Simulation summary

According to r²SCAN, AgGaGe2O6 (C2/c, #15) has a modulus of rigidity (G) of 23.5 GPa, an elastic modulus of 62.3 GPa, a Poisson's ratio of 0.32, a ρ of 4.98 g/cm^3, a bulk modulus (K) of 50.1 GPa and a Ranganathan–Ostoja-Starzewski anisotropy index of 1.7.

At the r²SCAN level, Ba2CoAgN (P4/mmm) shows a modulus of rigidity (G) of 27.8 GPa, an elastic modulus of 71.2 GPa, a Poisson's ratio of 0.28, a ρ of 6.25 g/cm^3, a bulk modulus (K) of 52.5 GPa and a Ranganathan–Ostoja-Starzewski anisotropy index of 2.0.

At the r²SCAN level, Tm3PbC (Pm-3m) shows a modulus of rigidity (G) of 69.5 GPa, an elastic modulus of 166 GPa, a Poisson's ratio of 0.19, a ρ of 10.9 g/cm^3, a bulk modulus (K) of 90.3 GPa and a Ranganathan–Ostoja-Starzewski anisotropy index of 0.07.

According to r2SCAN+rVV10, C14H14CdN6O3S2 (C2/c, #15) has a modulus of rigidity (G) of 6.1 GPa, an elastic modulus of 16.5 GPa, a Poisson's ratio of 0.35, a ρ of 1.89 g/cm^3, a bulk modulus (K) of 15.4 GPa and a Ranganathan–Ostoja-Starzewski anisotropy index of 5.2.

According to r²SCAN, La2O2Te (I4/mmm) has a modulus of rigidity (G) of 36 GPa and an elastic modulus of 92 GPa.

According to r²SCAN, InNbS2 (P63/mmc) has a modulus of rigidity (G) of 28.2 GPa, an elastic modulus of 72.3 GPa, a Poisson's ratio of 0.28, a ρ of 5.40 g/cm^3, a bulk modulus (K) of 54.6 GPa and a Ranganathan–Ostoja-Starzewski anisotropy index of 3.4.

According to r2SCAN+rVV10, BiIn2O2F5 (Pnma) has a modulus of rigidity (G) of 35 GPa and an elastic modulus of 93 GPa.

According to r²SCAN, La8Co3Ru (Cm, #8) has a modulus of rigidity (G) of 14.8 GPa, an elastic modulus of 38.3 GPa, a Poisson's ratio of 0.29, a ρ of 5.84 g/cm^3, a bulk modulus (K) of 30.4 GPa and a Ranganathan–Ostoja-Starzewski anisotropy index of 0.04.

According to r²SCAN, Y2FeSn2 (C2/m, #12) has a modulus of rigidity (G) of 42.3 GPa, an elastic modulus of 107 GPa, a Poisson's ratio of 0.26, a ρ of 6.47 g/cm^3, a bulk modulus (K) of 74.6 GPa and a Ranganathan–Ostoja-Starzewski anisotropy index of 0.11.

According to r²SCAN, V5MnSi2 (P-4m2) has a modulus of rigidity (G) of 125 GPa, an elastic modulus of 304 GPa, a Poisson's ratio of 0.21, a ρ of 6.11 g/cm^3, a bulk modulus (K) of 176 GPa and a Ranganathan–Ostoja-Starzewski anisotropy index of 0.08.

At the r²SCAN level, HgAs2O6 (P-31m, #162) shows a modulus of rigidity (G) of 44.8 GPa, an elastic modulus of 122 GPa, a Poisson's ratio of 0.36, a ρ of 7.16 g/cm^3, a bulk modulus (K) of 135 GPa and a Ranganathan–Ostoja-Starzewski anisotropy index of 3.9.

At the r²SCAN level, LaSc2Ga3 (P4/mmm, #123) shows a modulus of rigidity (G) of 38.3 GPa, an elastic modulus of 97.8 GPa, a Poisson's ratio of 0.28, a ρ of 5.74 g/cm^3, a bulk modulus (K) of 73.0 GPa and a Ranganathan–Ostoja-Starzewski anisotropy index of 2.2.